Nb4Zn2C (Fd-3m) was studied in r2SCAN, where its 4d orbital population per Nb atom (occupied states) equals 4.4, its Nb 4d-band center vs. EF (occupied states) equals -2.32 eV, its 3d orbital population per Zn atom (occupied states) equals 9.9, its Zn 3d-band center vs. EF (occupied states) equals -7.55 eV, its 2p orbital population per C atom (occupied states) equals 3.3 and its C 2p-band center vs. EF (occupied states) equals -3.89 eV.
Within PBEsol, Fr2NbOF5 (I4mm) (uniaxial [100] strain of -3%) is found to have a lowest optical phonon frequency at Γ (imaginary shown as negative) of 11.65 cm^-1, an average high-frequency dielectric constant of 2.364 and a polarization-averaged long-wavelength refractive index of 1.537.
Cu3Nb(PO4)4 (Pm) was studied in r2SCAN, where its second-order elastic constant C11 equals 103 GPa, its second-order elastic constant C12 equals -1.2 GPa, its second-order elastic constant C13 equals 33.5 GPa, its second-order elastic constant C22 equals 149 GPa, its second-order elastic constant C23 equals -8.4 GPa and its second-order elastic constant C33 equals 126 GPa.
2H-WSeS (P6_3mc) was studied in HSE06 with spin-orbit coupling, where its HSE06 direct–fundamental gap difference including SOC equals 0.50 eV and its SOC-induced band gap narrowing (HSE06) equals 0.09 eV.
Within r2SCAN, TiAsTe (C2/m) is found to have a cell length a of 6.380 Å, a b of 12.86 Å, a c of 3.595 Å, a mass density of 6.825 g/cm^3, an average nearest-neighbor distance ⟨dNN⟩ of 2.720 Å and an average distance from Te to its 4 nearest neighbors of 2.870 Å.
Li2Sr2Mg15 (R-3m) was studied in r2SCAN, where its mass density equals 1.88 g/cm^3, its formation energy ΔEcp relative to the most competing phases equals 19 meV atom⁻¹, its cohesive energy Ec equals 1.75 eV atom⁻¹ and its Fermi-level density of states equals 0.43 per eV per atom.
Within r2SCAN, VCoIr6 (P4/mmm) is found to have a calculated electronic band gap Eg with SOC included of 0.00 eV.
Cs2PbNp3S8 (R3m) was studied in r2SCAN+rVV10, where its E_above_hull equals 97 meV atom⁻¹, its cohesive energy Ec equals 4.69 eV atom⁻¹, its mass density equals 5.04 g/cm^3 and its formation energy E_f calculated with spin–orbit coupling (SOC) equals -1.531 eV atom⁻¹.
Within HSE06, Tl2MgCrF6 (I4/mmm) is found to have a calculated min. direct gap of 2.54 eV and a calculated electronic band gap Eg with SOC included of 2.43 eV.
Within linear response in PBEsol, HfTi2TaN4 (I4/mmm) is found to have an electron-phonon coupling strength of 1.16.
Within r2SCAN+U, CoFeP2O7 (P1) is found to have a hole effective mass mh* at 20° from [100] of 34 mₑ.
Within r2SCAN, Y3Sc3IrGe2 (Amm2) is found to have an avg. Bader vol. (Y) of 17.6 Å^3, an avg. Bader vol. (Sc) of 13.3 Å^3, an avg. Bader vol. (Ir) of 42.2 Å^3 and an avg. Bader vol. (Ge) of 35.4 Å^3.
Within r2SCAN, under hydrostatic pressure, Sr2ZnMoO6 (I4/m) is found to have a B (hydrostatic compression) of 148.9 GPa.
Fe2Pd6Pt (P21/c) was studied in r2SCAN, where its Fe magnetic moment equals 3.48 μ_B and its Pt magnetic moment equals 0.32 μ_B.
Th3As2N2 (C2/m) was studied in r2SCAN, where its me* along b equals 0.21 mₑ, its effective mass of electrons along the crystallographic c axis equals 0.32 mₑ and its electron effective mass perpendicular to the bc plane equals 2.3 mₑ.
Within HSE06, orthorhombic perovskite TbCoO3 (remark: doubtful) is found to have a calculated Eg of 1.7 eV.